Compound; Symmetry; System; Functional; Remark; Result
plutonium trichloride; P63/m; -; r²SCAN; -; magnetization 0.57 T
cadmium telluride; -; As–Cl complex (As_Te–Cl_Te); HSE; shallow levels aren't counted; lowest stable net charge 0 e